Calculated properties

AgCa<sub>5</sub>Zn<sub>4</sub> (P4/mmm) was studied in r2SCAN, where its reflectance at a wavelength of 450 nm equals 54 %, its reflectance at a wavelength of 550 nm equals 51 %, its reflectance at a wavelength of 633 nm equals 52 % and its reflectance at a wavelength of 650 nm equals 58 %.
Within r2SCAN, Y3AlVS7 (P63) is found to have a linear pressure coefficient of E<sub>g</sub> of -1.0 meV/GPa, a theoretical band gap volume deformation potential of 0.07 eV, a theoretical slope of the minimum direct gap vs. ln(V/V<sub>0</sub>) of 0.21 eV, a logarithmic volume derivative of the magnetic moment of 0.20 and a bulk modulus under hydrostatic loading of 65.5 GPa.
Al<sub>3</sub>Cu<sub>4</sub>La<sub>2</sub>Zn (P-4m2) was studied in r2SCAN, where its 3d orbital population per Zn atom (occupied states) equals 10, its occupied Zn 3d band center relative to the Fermi level equals -7.32 eV, its 3p orbital population per Al atom (occupied states) equals 2.6 and its occupied Al 3p band center relative to the Fermi level equals -2.34 eV.
Al<sub>2</sub>PbS<sub>4</sub> (I422) was studied in r2SCAN, where its effective mass of electrons equals 0.31 m₀.
Within r2SCAN, a self-trapped hole (STH) in MgN<sub>5</sub>O<sub>2</sub>P<sub>3</sub>Sr (P2<sub>1</sub>/c) is found to have a polaron stabilization energy of 0.43 eV, an energy level above the valence band maximum of 1.17 eV, a lattice deformation energy of 0.74 eV and an activation energy for hopping of 0.14 eV.
Ce<sub>2</sub>NOTe (I-4m2) was studied in r2SCAN, where its nearest-neighbour bond length d(Ce–N) equals 2.31 Å, its nearest-neighbour bond length d(Ce–O) equals 2.31 Å and its nearest-neighbour bond length d(Ce–Te) equals 3.52 Å.
Within HSE06, a neutral Co interstitial in HfCoSi (Pnma) (24-atom cell) is found to have a DOS within ~0.4 eV of E<sub>F</sub> of 0.382 states/eV per atom.
Within r2SCAN, BCNa (P-6m2) is found to have a ΔH<sub>f</sub> of -0.14 eV/atom.